r2SCAN+U+rVV10 gives Sn2MnSrBr8 (P2/m, #10) a conventional cell volume of 394.4 Å³ and a number of formula units Z of 1. PBEsol predicts that Al4NiPt2Co (Amm2, #38) has a unit cell volume (Z = 2) of 208.3 Å³. PBE gives Ba3SnS4 (Pm-3m) a cell volume V (8 atoms) of 250.9 Å³. PBEsol gives In2RuHf3 (P4/mmm, #123) a cell volume of 117.8 Å³ and a number of atoms in the cell of 6. WC gives BiCa2I (P4/mmm, #123) a volume of the conventional unit cell of 131.8 Å³ and a number of formula units Z of 1. r2SCAN+U gives HfCu2O4 (I41/a, #88) a volume of the conventional unit cell of 282.2 Å³ and a number of atoms in the cell of 28. EAM (force field) predicts that Ni2Fe3 (P4/mmm, #123) (remark: doubtful: it relaxed to a cell whose proportions differ from the given one's by over 8%) has a unit cell volume (Z = 2) of 105.7 Å³. MACE-MPA-0+D3(BJ) (machine-learned potential) predicts that AlIn4N5 (I-4m2, #119) has a cell volume of 290.1 Å³ and a number of formula units Z of 2. MS-PBEl predicts that Li2Cs2SeTe (P4mm, #99) has a cell volume V of 203.5 Å³ and a number of formula units Z of 1. r2SCAN predicts that SnPbAs2 (P3m1, #156) has a cell volume of 120.2 Å³ and a number of atoms in the cell of 4. HSE06 predicts that ordered Sc0.6Al0.4N (R-3m, #166) has a volume of the conventional unit cell (hexagonal axes) of 301.8 Å³ and a number of atoms in the cell of 30. PBE+U predicts that triclinic MoZnO4 has a unit cell volume of 549.7 Å³, a number of atoms in the cell of 36 and a volume per atom of 15.27 Å³. PET-OMAD-S (machine-learned potential) predicts that Al6Ag3CuSc2 (P-6m2, #187) has a unit cell volume of 204.8 Å³ and a number of formula units Z of 1. r2SCAN+rVV10 gives Rb2MgSnTe4 (I-42m) a volume of the conventional unit cell of 571.7 Å³ and a number of atoms in the cell of 16. r2SCAN predicts that Gd15PbO24 (R-3, #148) has a unit cell volume (hexagonal axes) of 3794 Å³, a number of atoms in the cell of 240 and a volume per atom of 15.81 Å³. r2SCAN gives K2GeBr4 (C2/m, #12) a cell volume of 448.4 Å³ and a number of atoms in the cell of 14. rigid-ion Morse (force field) gives Al4ZnMgO8 (F-43m, #216) a cell volume (56 atoms) of 524.0 Å³ and a volume per atom of 9.356 Å³. PET-MAD-S 1.6 (machine-learned potential) predicts that YLaP2 (P4/mmm, #123) has a unit cell volume of 101.6 Å³, a number of atoms in the cell of 4 and a volume per atom of 25.41 Å³. r2SCANh predicts that AlTi3C2 (P63/mmc, #194) has a unit cell volume of 150.7 Å³, a number of formula units Z of 2 and a volume per atom of 12.56 Å³. PET-OMAD-S (machine-learned potential) predicts that NaCaP (P-62m) has a cell volume of 199.6 Å³ and a number of formula units Z of 3. PBE+D3(BJ) predicts that WBiBr (P-6m2) has a cell volume (6 atoms) of 136.0 Å³. MACE-MPA-0 (machine-learned potential) gives AlCuAg (Imm2, #44) a volume of the unit cell of 88.34 Å³ and a number of atoms in the cell of 6. LDA predicts that C5H12Cl2N4OZn (P-1) has a unit cell volume (Z = 2) of 474.7 Å³. PBEsol gives VAg3S3Te (R3m, #160) a unit-cell volume (hexagonal axes, Z = 3) of 623.6 Å³ and a volume per atom of 25.98 Å³. r2SCAN gives WMo (Fd-3m) a unit cell volume of 252.5 Å³ and a number of formula units Z of 8. r2SCAN gives SrCoN (P42/mmc) a volume of the conventional unit cell (Z = 2) of 101.3 Å³. r2SCAN+rVV10 gives AlCdSbTe (R3m, #160) a cell volume (hexagonal axes) of 379.0 Å³ and a number of formula units Z of 3. PBE predicts that AgLi2Sb (Cmcm, #63) has a volume of the conventional unit cell of 331.4 Å³, a number of atoms in the cell of 16 and a volume per atom of 20.71 Å³. r2SCAN+D3(BJ) gives SnF4 (I4/mmm) a unit cell volume of 127.7 Å³ and a number of atoms in the cell of 10. PBEsol predicts that HgZnSSe (R3m, #160) has a unit cell volume (hexagonal axes, 12 atoms) of 286.5 Å³. r2SCAN+rVV10 predicts that TiCs2Br2F4 (I4/mmm, #139) has a volume of the conventional unit cell of 434.7 Å³ and a number of formula units Z of 2. PBEsol gives In4Ag3Au (P3m1, #156) a volume of the unit cell (8 atoms) of 162.1 Å³ and a volume per atom of 20.26 Å³.